DFT results

rhombohedral perovskite KNbO$_3$ | PBE | volume of the conventional unit cell (hexagonal axes, 15 atoms) 201.4 Å³ | volume per atom 13.43 Å³
La$_4$GeAsTe$_2$ (space group P2/m) | PET-MAD-S 1.6 (machine-learned potential) | volume of the unit cell (8 atoms) 259.3 Å³
AuZn$_5$ (space group P$\bar{6}$2m) | PET-OMAD-S (machine-learned potential) | cell volume 85.29 Å³ | number of atoms in the cell 6
α-LiAlO$_2$ (space group R$\bar{3}$m) | rigid-ion Morse (force field) | unit cell volume (hexagonal axes, 12 atoms) 95.33 Å³ | volume per atom 7.944 Å³
MnCo (space group P-3m1) | r2SCAN | unit cell volume 40.54 Å³ | number of formula units Z 2
Ba2SmInTe5 (space group Cmc21) | r2SCAN | unit cell volume 1353 Å³ | number of atoms in the cell 36 | volume per atom 37.59 Å³
BaZrSi2 (space group Amm2) | PBEsol | volume of the unit cell (Z = 2) 199.1 Å³ | volume per atom 24.89 Å³
K3Li2Cu3Ti4O12 (space group C2/m) | r2SCAN+U | conventional cell volume 566.9 Å³ | number of atoms in the cell 48 | volume per atom 11.81 Å³